Calculated properties

1. Ba₃Se₄I₂ (C2/c): r2SCAN+rVV10 volume of the conventional unit cell (Z = 4) 1291 Å³, volume per atom 35.87 Å³